Computed values

crystal & symmetry & functional & remark & formation energy [eV per atom] \\
\hline
LaYCo₄ & Pmmm, orthorhombic & r2SCAN & - & -0.04 \\
C₈H₁₁N₉O₅ & P2₁/m, monoclinic & r2SCAN+rVV10 & - & -0.17 \\
Ta₄CTe₈ & Pbam, orthorhombic & r2SCAN+rVV10 & - & -0.45 \\
Ti2NiGa & P4/mmm & r2SCAN & - & -0.42 \\
Pd₂AgGa & I4/mmm, tetragonal & LDA & doubtful: it includes the strain energy of another functional's geometry & -0.41 \\
CaMg₂Zn & Cmcm, orthorhombic & r2SCAN & - & -0.18 \\
Rb₂TeCl₄Br₂ & I4/mmm, tetragonal & HSE06 & - & -1.26 \\
CaHgF₄ & P4/mmm, tetragonal & PBEsol & - & -2.69 \\